Computed values

Formula; Theory; Maximum minus minimum axial CTE (300–1200 K, MD with a DFT-corrected MLIP) [10⁻⁶/K]; Unsigned secant linear expansion coefficient α from 300 K to 1200 K [10⁻⁶/K]
calcite-type vanadium borate; PET-OMat corrected by r²SCAN; 9.1; 9.0